PBEsol+DMFT gives Co2Zn2Si in P-3m1, No. 164 (on the lattice of Co2Al2Si) a theoretical band gap of 0.0 eV.

r²SCAN gives DyMn2Si2 in I4/mmm, No. 139 (remark: 4f levels left out) a theoretical band gap of 0.0 eV.

HSE gives CaPb2O5 in P-1, No. 2 a theoretical band gap of 1.6 eV.

rev-vdW-DF2 gives a sheet of ZrSnSSe3 in Pmn21 (2 layers) a theoretical band gap of 0.0 eV.

v2-sregTM gives Ti2Se3Te in P-6m2, No. 187 (-2.4% uniaxial strain along [0001]) a theoretical band gap of 0.0 eV.

HSE gives Cs11Sb3O13 in Pm, No. 6 a theoretical band gap of 2.0 eV.

HSE gives C10H6Br4Cl2CoN2 in P-4b2, No. 117 a theoretical band gap of 4.0 eV.

r2SCAN+D3(BJ) predicts that W2S3Te in P3m1, No. 156 (-1% uniaxial strain along [11-20]) has a theoretical band gap of 0.6 eV.

HSE06+D3 gives Sb2Se2Te in R-3m, No. 166 (+1.5% shear strain between [11-20] and [0001]) a theoretical band gap of 0.9 eV.

PBEsol+DMFT gives ZrMoO4 in I41/amd a theoretical band gap of 1.8 eV.

DSH gives Ba2H2O2ClBr in P3m1, No. 156 (on the lattice of Sr2H2O2ClBr) a theoretical band gap of 8.0 eV.

r²SCAN gives a (0001) slab of FeRh4Si2 in R-3m, No. 166 (13.3 Å film) a theoretical band gap of 0.0 eV.

r²SCAN gives BaScSi in P4/nmm, No. 129 a theoretical band gap of 0.0 eV.

HSE predicts that SrMg2Ti2O7 in P1, No. 1 (Cm order with 67% unlike pairs) has a theoretical band gap of 2.3 eV.

r2SCAN+rVV10 gives AlWO5 in P-1, No. 2 a theoretical band gap of 1.5 eV.

HSE06+D3(BJ) predicts that Ti2Cl3Br3 in Amm2, No. 38 (+3% biaxial strain in the (010) plane) has a theoretical band gap of 1.6 eV.